compound & space group & lab value & functional & result \\
\hline
Hf₃Si & Pm3̄m, #221 & - & r²SCAN & distance to the convex hull 307 meV/atom; atomization energy per atom 6.22 eV per atom; DOS(E_F) 0.60 per eV per atom; unenhanced Sommerfeld coefficient γ 5.68 mJ/(mol K²); theoretical density 12.17 g/cm^3; formation energy per atom including spin-orbit coupling -0.285 eV per atom \\
Nb₂CAs MAX phase & - & Sommerfeld coefficient 4.72 mJ/(mol K²) (MAX phase, low-temperature heat capacity), density 8.025 g/cm³ (theoretical density from lattice parameters) & r²SCAN & distance to the convex hull 0.0 meV/atom; atomization energy per atom 6.59 eV per atom; DOS(E_F) 0.33 per eV per atom; unenhanced Sommerfeld coefficient γ 3.16 mJ/(mol K²); theoretical density 7.88 g/cm^3 \\